According to PBEsol, Ba4PbP (space group P4/mmm) has an elastic Debye temperature of 130.9 K. According to PBEsol, ScZrZn2 (space group P4/mmm) has an elastic Debye temperature of 333.9 K. At the PBEsol level, InBiTe2 (space group C2/m) shows an elastic Debye temperature of 101.9 K. At the PBEsol level, LiZn2AlSe4 (space group I-4) shows an elastic Debye temperature of 267.8 K. At the PBEsol level, MgCd2Zn3Te6 (space group P3m1) shows an elastic Debye temperature of 188.2 K. According to PBEsol, Nb4Ni (space group Fmmm) has an elastic Debye temperature of 339.4 K. According to r2SCAN, Pt3Pd3Ag3CdIn2 (space group Cmm2) has an elastic Debye temperature of 247.8 K. According to EAM (force field), Co3Cu (space group Pmmn) has an elastic Debye temperature of 404.2 K. At the HSE06 level, Ni5Sn (space group C2/m) shows an elastic Debye temperature of 374.1 K. At the PBEsol level, Ti3Pt2PdCu2Al (space group Amm2) shows an elastic Debye temperature of 328.6 K. According to HISS, Cs2Na2Mg4Sb3As (space group I4mm) has an elastic Debye temperature of 169.1 K. According to PBEsol, Cd2La2CuAgP4 (space group Cm) has an elastic Debye temperature of 285.9 K. At the PBEsol level, Ti2Co3Ir3 (space group R-3m) (1 + 1 superlattice) shows an elastic Debye temperature of 466.7 K. At the PBEsol level, RbLi2AcBi2 (space group P-3m1) shows an elastic Debye temperature of 172.4 K. According to PET-OMat-S+D3(BJ) (machine-learned potential), Sn3Si3N8 (space group C2) has an elastic Debye temperature of 539.6 K. At the PBEsol level, CaLaAsTe (space group R3m) shows an elastic Debye temperature of 257.7 K.